Calculated properties

Calculations on Ba8RuAg2 [C2/m] with r2SCAN+rVV10 yield a volume of 48.4 Å³/atom.
Calculations on In3AlAsSb3 [R3m] with GGA-PBEsol yield a lowest optical phonon at the zone centre (negative if imaginary) of 28.47 cm⁻¹.
Calculations on Ni2SbSe2 [P63/mmc] with r2SCAN+rVV10 yield a bulk modulus of 64 GPa.
With vdW-DF-C09, we obtain for PtNiTe4 [P2/m] a lowest optical phonon at the zone centre (negative if imaginary) of 77.95 cm⁻¹.
Calculations on Ti3V4Mo2 [C2/m] with r2SCAN meta-GGA yield a bulk modulus of 146 GPa.
With r2SCAN meta-GGA, we obtain for HfSnSi2O7 [C2] a computed band gap of 3.43 eV.
With r2SCAN meta-GGA, we obtain for Mg5RhAu4 [P4/mmm] an elastic constant (C11) of 125 GPa, an elastic constant (C12) of 85.7 GPa, an elastic constant (C13) of 86.9 GPa, an elastic constant (C33) of 120 GPa, an elastic constant (C44) of 60.9 GPa and an elastic constant (C66) of 62.8 GPa.
With r2SCAN meta-GGA, we obtain for HfTiP2 [P-6m2] an absorption of a small sphere in water (400 to 700 nm) of 16 μm²/μm³ and an absorption of a small sphere in water (700 to 1350 nm) of 5.3 μm²/μm³.
With r2SCAN with spin–orbit coupling, we obtain for V2Rh3Pd [Cmmm] an orbital moments (spins along c, V) of -0.002 μB, an orbital moments (spins along c, Pd) of 0.010 μB, an orbital moments (spins along a, V) of -0.005 μB and an orbital moments (spins along a, Pd) of 0.007 μB.
Calculations on CuNbS3 [Cmcm] with r2SCAN meta-GGA yield a resistivity times mean free path along worst axis of 187 ×10⁻¹⁶ Ω m².
With r2SCAN meta-GGA, we obtain for VCr3 [Fm-3m] a states at the Fermi level per eV per atom of its element (V 3d) of 0.85 and a states at the Fermi level per eV per atom of its element (Cr 3d) of 0.35.
Calculations on Sr4CoSbO8 [Cmmm] with r2SCAN+U yield a mean Bader basin volume (Sr) of 16.7 Å³, a mean Bader basin volume (Co) of 7.4 Å³, a mean Bader basin volume (Sb) of 8.4 Å³ and a mean Bader basin volume (O) of 14.3 Å³.